With HSE06, we obtain for CsKCaBrI₃ [Imm2] a computed band-gap energy of 4.71 eV.